Computed values

With GGA-PBEsol, we obtain for Sn4Ge4SeSTe6 [P-1, no. 2] a cell volume of 431.1 Å³ and a number of atoms in the cell of 16.